Computed values

Q: What does PBEsol give for CoPtCu10 [No. 12] (at a pressure of 6 GPa)?
A: The mean atomic volume is 11.3 Å3/atom.

Task: estimate the r2SCAN+rVV10 with HSE06 band edges result for orthorhombic magnesium niobate (100) grown on orthorhombic calcium metaniobate (100).
Answer: valence-band offset (film minus the substrate) 0.000414 eV and conduction-band offset (film minus the substrate) -0.102 eV